DFT results

At the PET-MAD-S 1.6 (machine-learned potential) level, AsCaMgSbSr in Cmc21 (remark: without LO-TO splitting) shows a highest Γ-point phonon frequency of 276 cm-1.